AM05 run on orthorhombic CHf4N3 [No. 47] finished: conventional cell volume = 93.04 Å³, number of formula units Z = 1
WC run on rhombohedral O6PSbSc2 [No. 160] finished: conventional cell volume (hexagonal axes) = 428.3 Å³, number of atoms in the cell = 30